First-principles data

Compound, Space group, Method, Remark, Result
antifluorite Cu2Te, -, r2SCAN+rVV10, -, unit cell volume 225.2 Å³; number of formula units Z 4
C14 ZrMn2, P63/mmc, DFT-PBEsol, -, unit cell volume 165.3 Å³; number of atoms in the cell 12
LaAlN2, P21/c, HSEsol, -, unit cell volume 229.3 Å³; number of atoms in the cell 16; volume per atom 14.33 Å³
ordered Sn0.8Ge0.2Se, "R-3m, no. 166", DFT-r2SCAN, -, volume of the conventional unit cell (hexagonal axes) 785.7 Å³; number of atoms in the cell 30
Sb4S3Te3, "P21/m, no. 11", r2SCAN+D3(BJ), -, unit cell volume 586.6 Å³; number of formula units Z 2
MnCoNi2, F-43m, DFT-PBE, -, conventional cell volume 184.8 Å³; number of formula units Z 4
Ca3TeO6, P21/c, r2SCAN+rVV10, -, volume of the unit cell (20 atoms) 256.2 Å³; volume per atom 12.81 Å³
Ti3Ag2, I4/mmm, DFT-r2SCAN, -, cell volume (Z = 2) 171.4 Å³
HfV3N4, "R-3m, no. 166", GFN1-xTB (tight binding), doubtful: it relaxed to a cell whose proportions differ from the given one's by over 8%, "volume of the unit cell (hexagonal axes, Z = 3) 206.5 Å³; volume per atom 8.604 Å³"
NbRu15B24, P3m1, DFT-r2SCAN, -, conventional cell volume (Z = 1) 378.0 Å³
SmCuSb2, "P4/nmm, no. 129", DFT-r2SCAN, -, unit-cell volume 194.6 Å³; number of formula units Z 2
ordered Ge0.6Sn0.4Se, "I4/mmm, no. 139", PET-OMat-S (machine-learned potential), -, cell volume V (20 atoms) 506.2 Å³
Mg3ZnZr4Bi4, I4mm, DFT-r2SCAN, -, unit-cell volume 579.2 Å³; number of formula units Z 2
InGa3N4, "I-42m, no. 121", DFT-r2SCAN, -, unit cell volume 198.1 Å³; number of formula units Z 2
SnSi4C3Ge2, "P3m1, no. 156", rVV10, -, unit cell volume 153.7 Å³; number of atoms in the cell 10
YPtSiGe, "Amm2, no. 38", MACE-MPA-0 (machine-learned potential), -, conventional cell volume (Z = 8) 616.5 Å³; volume per atom 19.26 Å³
Y2CoAuO6, "R-3, no. 148", PET-OMat-S (machine-learned potential), -, unit cell volume (hexagonal axes) 366.5 Å³; number of atoms in the cell 30
ZrNiCu, "I4mm, no. 107", DFT-HSE06, -, unit cell volume 89.06 Å³; number of atoms in the cell 6
CdI2-type TiCl2, P-3m1, revPBE+D3, -, unit cell volume (3 atoms) 57.75 Å³
BeCd3S2Te2, "R3m, no. 160", DFT-HSE06, -, volume of the unit cell (hexagonal axes) 647.3 Å³; number of atoms in the cell 24
CoAl2O4, "Fd-3m, no. 227", PET-OMat-S (machine-learned potential), -, conventional cell volume (Z = 8) 547.0 Å³
GdPt, "Pnma, no. 62", r2SCAN+rVV10, -, unit cell volume 178.1 Å³; number of formula units Z 4
Ba2InO4, I4/mmm, SevenNet-l3i5 (machine-learned potential), -, cell volume V 250.5 Å³; number of formula units Z 2
Ce3HfO8, "Pm-3m, no. 221", DFT-r2SCAN, -, unit cell volume (12 atoms) 151.9 Å³